Computed values

DFT-r2SCAN predicts that LaSc2Ge4 (Immm) has an elastic tensor component C11 of 164 GPa, an elastic tensor component C12 of 46.1 GPa, an elastic tensor component C13 of 58.1 GPa, an elastic tensor component C22 of 137 GPa, an elastic tensor component C23 of 52.4 GPa and an elastic tensor component C33 of 103 GPa.